| Formula | Space group | Theory | Result |
|---|---|---|---|
| B2NP | Cm | PET-OMat-S+D3(BJ) (machine-learned potential) | volume of the conventional unit cell 76.03 Å³; number of atoms in the cell 8; volume per atom 9.504 Å³ |
| NaGaSi | P4/nmm | DFT-LDA | volume of the conventional unit cell (Z = 2) 118.6 Å³ |
| Cu2SnO5 | C2/c | r2SCAN+rVV10 | volume of the conventional unit cell 337.9 Å³; number of formula units Z 4 |
| lithium zinc iodide | Cmmm | optB88-vdW | volume of the conventional unit cell (Z = 2) 414.5 Å³ |
| cubic gallium nitride | - | PBEsol+D3(BJ) | volume of the conventional unit cell 89.49 Å³; number of atoms in the cell 8 |
| Ta2W3Al2 | R-3m | PET-OMat-S (machine-learned potential) | volume of the conventional unit cell (hexagonal axes, 21 atoms) 346.1 Å³ |
| RbCuNiF6 | F-43m | r2SCAN+U | volume of the conventional unit cell (Z = 4) 481.0 Å³ |
| Pb2CdSnSe2S2 | Pm | r2SCAN meta-GGA | volume of the conventional unit cell 619.2 Å³; number of atoms in the cell 24; volume per atom 25.80 Å³ |
| Ta3B2 | P4/mbm | DFT (PBEsol) | volume of the conventional unit cell (Z = 2) 124.1 Å³ |
| Ga32O47Te | C2 | B3LYP | volume of the conventional unit cell (Z = 2) 1650 Å³ |
| Ac3Cu2Se2 | R-3m | r2SCAN meta-GGA | volume of the conventional unit cell (hexagonal axes, 21 atoms) 595.6 Å³ |
| La2S2Te | Immm | HSE06 hybrid DFT | volume of the conventional unit cell (10 atoms) 359.7 Å³ |
| RuOsGa2Al2 | P4/mmm | r2SCAN meta-GGA | volume of the conventional unit cell 82.92 Å³; number of formula units Z 1 |
| stannite Ag2ZnGeS4 | - | r2SCAN meta-GGA | volume of the conventional unit cell (Z = 2) 342.6 Å³; volume per atom 21.41 Å³ |
| BaPdF4 | I4/mcm | revPBE | volume of the conventional unit cell 448.8 Å³; number of formula units Z 4; volume per atom 18.70 Å³ |
| MgPtZn2 | I4/mmm | r2SCAN meta-GGA | volume of the conventional unit cell 117.4 Å³; number of formula units Z 2 |
| La4OsMo5O24 | P1 | r2SCANh | volume of the conventional unit cell (Z = 1) 510.7 Å³; volume per atom 15.02 Å³ |
| Nb2Pt | C2/m | optPBE-vdW | volume of the conventional unit cell 103.4 Å³; number of atoms in the cell 6 |
| KSbTe2 | C2/c | PET-MAD-S 1.6 (machine-learned potential) | volume of the conventional unit cell 652.7 Å³; number of formula units Z 4 |
| Zr2W3Si4 | Pnma | r2SCAN meta-GGA | volume of the conventional unit cell 560.5 Å³; number of formula units Z 4 |
| Ni5PbGe | P4/mmm | MACE-MPA-0 (machine-learned potential) | volume of the conventional unit cell 96.48 Å³; number of atoms in the cell 7 |
| Pd7Pb | I4/mmm | GFN1-xTB (tight binding) | volume of the conventional unit cell 261.7 Å³; number of atoms in the cell 16 |
| ordered W0.5Mo0.5Se2 | P-6m2 | DFT-LDA | volume of the conventional unit cell 117.3 Å³; number of atoms in the cell 6; volume per atom 19.55 Å³ |
| LiTaO2 | P63/mmc | r2SCAN meta-GGA | volume of the conventional unit cell (8 atoms) 77.52 Å³ |
| Ti3S4Te2 | C2/m | rVV10 | volume of the conventional unit cell 425.1 Å³; number of formula units Z 2; volume per atom 23.61 Å³ |
| In3AlPAs3 | Pmm2 | B3LYP | volume of the conventional unit cell 218.8 Å³; number of formula units Z 1 |
| Mg2RuIn2Ga | C2/m | r2SCAN meta-GGA | volume of the conventional unit cell 233.5 Å³; number of formula units Z 2; volume per atom 19.46 Å³ |
| SrNi5P2 | Immm | r2SCAN meta-GGA | volume of the conventional unit cell 217.3 Å³; number of atoms in the cell 16; volume per atom 13.58 Å³ |
| MgRh2 | Fd-3m | DFT-LDA | volume of the conventional unit cell 366.0 Å³; number of atoms in the cell 24; volume per atom 15.25 Å³ |
| ThZn12 | I4/mmm | r2SCAN meta-GGA | volume of the conventional unit cell 404.3 Å³; number of formula units Z 2 |
| CdHg3Te4 | R3m | Stillinger-Weber (force field) | volume of the conventional unit cell (hexagonal axes) 810.5 Å³; number of formula units Z 3 |
| TaNbTe8 | P422 | DFT (PBEsol) | volume of the conventional unit cell (10 atoms) 284.0 Å³; volume per atom 28.40 Å³ |